BiMg8In7Se16S4 (P3m1) was studied in HSE06+D3, where its unit-cell volume (36 atoms) equals 867.6 Å³ and its volume per atom equals 24.10 Å³.